Calculated properties

Within r2SCAN+rVV10, Br₂ORu (#71) is found to have a formation energy relative to the convex hull of 0.0 meV/atom, a cohesive energy of the solid of 3.83 eV atom⁻¹ and a density of 5.57 g/cc.

F₄NiSr (#36) was studied in r2SCAN+U, where its formation energy relative to the convex hull equals 14 meV/atom and its density equals 4.59 g/cc.

MnCmO₄ (#141) was studied in r2SCAN+U, where its formation energy relative to the convex hull equals 83 meV/atom, its density equals 7.29 g/cc, its M_tot equals 0.00 μB per formula unit and its DFT+SOC formation energy equals -2.404 eV atom⁻¹.

Within DFT (r2SCAN), AsCr₂Na₂S₆ (#12) is found to have a formation energy relative to the convex hull of 9 meV/atom, a cohesive energy of the solid of 3.65 eV atom⁻¹ and a density of 3.21 g/cc.